formula	symmetry	case	method	result
monoclinic Sc<sub>2</sub>Co<sub>2</sub>Si<sub>2</sub>C	#12	-	r²SCAN	elastic stiffness C44 118 GPa; elastic stiffness C55 84.2 GPa; elastic stiffness C66 82.7 GPa; elastic stiffness C15 19.2 GPa; elastic stiffness C25 9.2 GPa; elastic stiffness C35 -0.6 GPa
InAl3N4	R3m	+1.2% biaxial strain in the (0001) plane	GGA-PBEsol	lattice parameter a 3.231 Å; c-axis lattice parameter 31.49 Å; density 4.405 g/cc; mean nearest-neighbour (NN) spacing 1.917 Å; shortest In–neighbor distance in the first coordination shell 2.075 Å; maximum distance from In to its first-shell neighbors 2.171 Å